{"formula": "Al2NiLa8", "sg": "C2/m, #12", "xc": "r2SCAN", "elastic constant (C44) [GPa]": 18.8, "elastic constant (C55) [GPa]": 16.6, "elastic constant (C66) [GPa]": 20.0, "elastic constant (C15) [GPa]": -5.1, "elastic constant (C25) [GPa]": 7.0, "elastic constant (C35) [GPa]": -2.5}
{"formula": "Ir2ZrSc", "sg": "P4/mmm, #123", "xc": "r2SCAN", "elastic constant (C11) [GPa]": 277, "elastic constant (C12) [GPa]": 116, "elastic constant (C13) [GPa]": 145, "elastic constant (C33) [GPa]": 282, "elastic constant (C44) [GPa]": 73.7, "elastic constant (C66) [GPa]": 66.4}
{"formula": "Sc6SbAs2P3", "sg": "C2/m, #12", "xc": "r2SCAN", "elastic constant (C44) [GPa]": 82.4, "elastic constant (C55) [GPa]": 52.0, "elastic constant (C66) [GPa]": 49.3, "elastic constant (C15) [GPa]": 15.4, "elastic constant (C25) [GPa]": -8.5, "elastic constant (C35) [GPa]": -8.0}
{"formula": "AuAgZr4C2", "sg": "Amm2, #38", "xc": "r2SCAN", "elastic constant (C11) [GPa]": 296, "elastic constant (C12) [GPa]": 84.4, "elastic constant (C13) [GPa]": 107, "elastic constant (C22) [GPa]": 281, "elastic constant (C23) [GPa]": 89.9, "elastic constant (C33) [GPa]": 239}
{"formula": "FeSr6N5", "sg": "P63/mcm, #193", "xc": "r2SCAN", "elastic constant (C11) [GPa]": 116, "elastic constant (C12) [GPa]": 53.9, "elastic constant (C13) [GPa]": 34.3, "elastic constant (C33) [GPa]": 133, "elastic constant (C44) [GPa]": 24.6}
{"formula": "In2CaS4", "sg": "Imma, #74", "xc": "r2SCAN", "elastic constant (C44) [GPa]": 33.9, "elastic constant (C55) [GPa]": 29.0, "elastic constant (C66) [GPa]": 13.8}
{"formula": "P2TeSe6", "sg": "R3", "xc": "r²SCAN+rVV10", "elastic constant (C15) [GPa]": -4.8}
{"formula": "Zr2AlSn3", "sg": "Amm2", "xc": "r2SCAN", "elastic constant (C11) [GPa]": 185, "elastic constant (C12) [GPa]": 92.0, "elastic constant (C13) [GPa]": 49.9, "elastic constant (C22) [GPa]": 172, "elastic constant (C23) [GPa]": 50.8, "elastic constant (C33) [GPa]": 140}
{"formula": "Al3La9N2", "sg": "P-3m1, #164", "xc": "r2SCAN", "elastic constant (C11) [GPa]": 91.9, "elastic constant (C12) [GPa]": 28.0, "elastic constant (C13) [GPa]": 26.4, "elastic constant (C33) [GPa]": 90.8, "elastic constant (C44) [GPa]": 30.7, "elastic constant (C14) [GPa]": -0.8}
{"formula": "UMgPb2O6", "sg": "P21/c, #14", "xc": "r2SCAN", "elastic constant (C11) [GPa]": 157, "elastic constant (C12) [GPa]": 69.9, "elastic constant (C13) [GPa]": 69.3, "elastic constant (C22) [GPa]": 148, "elastic constant (C23) [GPa]": 62.3, "elastic constant (C33) [GPa]": 101}
{"formula": "RhCa6Te2", "sg": "P-62m, #189", "xc": "r²SCAN+rVV10", "elastic constant (C11) [GPa]": 63.4, "elastic constant (C12) [GPa]": 24.9, "elastic constant (C13) [GPa]": 23.9, "elastic constant (C33) [GPa]": 57.8, "elastic constant (C44) [GPa]": 29.9}
{"formula": "Ta2FeMg2O8", "sg": "C2/c, #15", "xc": "r²SCAN+U", "elastic constant (C11) [GPa]": 226, "elastic constant (C12) [GPa]": 102, "elastic constant (C13) [GPa]": 98.9, "elastic constant (C22) [GPa]": 234, "elastic constant (C23) [GPa]": 106, "elastic constant (C33) [GPa]": 283}
{"formula": "Ti3PbO7", "sg": "P21/m, #11", "xc": "r2SCAN", "elastic constant (C11) [GPa]": 234, "elastic constant (C12) [GPa]": 114, "elastic constant (C13) [GPa]": 81.5, "elastic constant (C22) [GPa]": 316, "elastic constant (C23) [GPa]": 114, "elastic constant (C33) [GPa]": 219}
{"formula": "Y2MoO3(SeO3)3", "sg": "P-1", "xc": "r2SCAN", "elastic constant (C24) [GPa]": -0.1, "elastic constant (C25) [GPa]": 7.6, "elastic constant (C26) [GPa]": -7.8, "elastic constant (C34) [GPa]": -0.9, "elastic constant (C35) [GPa]": -2.5, "elastic constant (C36) [GPa]": -3.7}
{"formula": "CoMn7", "sg": "Im-3m, #229", "xc": "r2SCAN", "elastic constant (C11) [GPa]": 126, "elastic constant (C12) [GPa]": 71.0, "elastic constant (C44) [GPa]": 95.5}
{"formula": "Zr3MgC2", "sg": "P63/mmc, #194", "xc": "r2SCAN", "elastic constant (C11) [GPa]": 263, "elastic constant (C12) [GPa]": 87.9, "elastic constant (C13) [GPa]": 41.5, "elastic constant (C33) [GPa]": 188, "elastic constant (C44) [GPa]": 14.4}